Calculated properties

When NiCoPdS4 [Imma] is calculated with DFT-r2SCAN, the Ni 3d contribution to N(EF) in states per eV per Ni atom is 0.22, the Co 3d contribution to N(EF) in states per eV per Co atom is 0.41, the Pd 4d contribution to N(EF) in states per eV per Pd atom is 0.52 and the S 3p contribution to N(EF) in states per eV per S atom is 0.32.
When Pr2Zn6Ge3 [P-62m] is calculated with DFT-r2SCAN, the Pr 5d contribution to N(EF) in states per eV per Pr atom is 0.28, the Zn 3d contribution to N(EF) in states per eV per Zn atom is 0.003, the Ge 4s contribution to N(EF) in states per eV per Ge atom is 0.010 and the Ge 4p contribution to N(EF) in states per eV per Ge atom is 0.060.